First-principles data

zircon (ZrSiO₄), carriers: electrons
functional: PBEsol, with HSE06's band energies
electrons' density-of-states mass on HSE06's bands: 10.13 mₑ